Computed values

When In2Al2AsP3 (Pc) is calculated with r²SCAN, the crystal density is 3.98 g/cm^3, the E_compound − E_competing phases is 24 meV atom⁻¹ and the atomisation energy per atom is 3.67 eV/atom.

When CuNb2S4 (Pmc21) is calculated with PBE, the crystal density is 4.83 g/cm^3, the E_compound − E_competing phases is -30 meV atom⁻¹, the atomisation energy per atom is 5.24 eV/atom and the total DOS at the Fermi energy is 0.37 per eV per atom.

We ran r²SCAN on LaLuIr4P4 (P4mm) and found that its crystal density is 12.23 g/cm^3, its atomisation energy per atom is 6.10 eV/atom and its total DOS at the Fermi energy is 0.35 per eV per atom.

When zincblende CrTe is calculated with r²SCAN, the crystal density is 4.90 g/cm^3, the E_compound − E_competing phases is 191 meV atom⁻¹, the atomisation energy per atom is 3.09 eV/atom and the total DOS at the Fermi energy is 0.60 per eV per atom.

When CsLaTc2O6 (Fm-3m) is calculated with r2SCAN+rVV10, the crystal density is 7.28 g/cm^3 and the atomisation energy per atom is 5.71 eV/atom.

We ran r2SCAN+rVV10 on Zr3Te4 (R-3m) and found that its crystal density is 6.90 g/cm^3, its E_compound − E_competing phases is 94 meV atom⁻¹, its atomisation energy per atom is 4.98 eV/atom and its total DOS at the Fermi energy is 0.70 per eV per atom.

When TlCu4S3 (P4/mmm) is calculated with HSEsol, the crystal density is 6.79 g/cm^3 and the E_compound − E_competing phases is 13 meV atom⁻¹.

We ran r²SCAN on YZrSb (I4/mmm) and found that its crystal density is 6.57 g/cm^3, its atomisation energy per atom is 5.06 eV/atom and its total DOS at the Fermi energy is 0.92 per eV per atom.